MgAs2 [I4122, tetragonal] by r²SCAN -> largest thickness-shear coupling k² 0.0 %, max. e31,f (clamped film) 0.06 C m⁻², energy harvesting figure of merit in the optimum orientation 0.03 GPa
Mo2Se3S [P-6m2] by r2SCAN+rVV10 and r2SCAN -> largest thickness-shear coupling k² 0.0 %, max. e31,f (clamped film) 0.00 C m⁻², energy harvesting figure of merit in the optimum orientation 0 GPa
MgNiGa4O8 [R3m] by r2SCAN+U and HSE06 -> largest thickness-shear coupling k² 0.9 %, max. e31,f (clamped film) 0.32 C m⁻², energy harvesting figure of merit in the optimum orientation 1.1 GPa
NH4In(C2O4)2·2H2O [P6222, hexagonal] by r2SCAN+rVV10 and r2SCAN -> largest thickness-shear coupling k² 0.1 %, max. e31,f (clamped film) 0.04 C m⁻², energy harvesting figure of merit in the optimum orientation 0.04 GPa
Mg2InTaO6 [R3, rhombohedral] by r²SCAN -> largest thickness-shear coupling k² 5.5 %, max. e31,f (clamped film) 0.96 C m⁻², energy harvesting figure of merit in the optimum orientation 6.9 GPa
Ag3TaSe2S2 [Cmm2, orthorhombic] by r2SCAN+rVV10 and r2SCAN -> largest thickness-shear coupling k² 0.8 %, max. e31,f (clamped film) 0.07 C m⁻², energy harvesting figure of merit in the optimum orientation 0.12 GPa
KZnAs [P-6m2, hexagonal] by r2SCAN+rVV10 and r2SCAN -> largest thickness-shear coupling k² 0.3 %, max. e31,f (clamped film) 0.15 C m⁻², energy harvesting figure of merit in the optimum orientation 0.19 GPa
BaSrSi4O4N4 [P1] by r²SCAN -> largest thickness-shear coupling k² 2.3 %, max. e31,f (clamped film) 0.43 C m⁻², energy harvesting figure of merit in the optimum orientation 1.9 GPa
Sn3GeS4 [Pm] by r2SCAN+rVV10 and r2SCAN -> largest thickness-shear coupling k² 1.5 %, max. e31,f (clamped film) 0.32 C m⁻², energy harvesting figure of merit in the optimum orientation 0.41 GPa
Mg2ZrSnO6 [R3, rhombohedral] by r²SCAN -> largest thickness-shear coupling k² 1.2 %, max. e31,f (clamped film) 0.65 C m⁻², energy harvesting figure of merit in the optimum orientation 3.3 GPa
ordered W0.75Mo0.25Se0.5S1.5 [P3m1, trigonal] by r2SCAN+rVV10 and r2SCAN -> largest thickness-shear coupling k² 0.0 %, max. e31,f (clamped film) 0.05 C m⁻², energy harvesting figure of merit in the optimum orientation 0.02 GPa
GaSiAsS [P3m1, trigonal] by r2SCAN+rVV10 and r2SCAN -> largest thickness-shear coupling k² 0.3 %, max. e31,f (clamped film) 0.12 C m⁻², energy harvesting figure of merit in the optimum orientation 0.18 GPa
CuAl3P2Se2 [P-4m2] by r²SCAN -> largest thickness-shear coupling k² 0.0 %, max. e31,f (clamped film) 0.04 C m⁻², energy harvesting figure of merit in the optimum orientation 0 GPa
Gd3CuGeS7 [P63, hexagonal] by r2SCAN and HSE06 -> largest thickness-shear coupling k² 21.0 %, max. e31,f (clamped film) 1.57 C m⁻², energy harvesting figure of merit in the optimum orientation 12.9 GPa
MgAl6O10 [Cm, monoclinic] by r²SCAN -> largest thickness-shear coupling k² 0.0 %, max. e31,f (clamped film) 0.08 C m⁻², energy harvesting figure of merit in the optimum orientation 0.08 GPa
ordered Mg0.75Hg0.25O [Pmn21, orthorhombic] by r²SCAN -> largest thickness-shear coupling k² 18.5 %, max. e31,f (clamped film) 1.37 C m⁻², energy harvesting figure of merit in the optimum orientation 19.7 GPa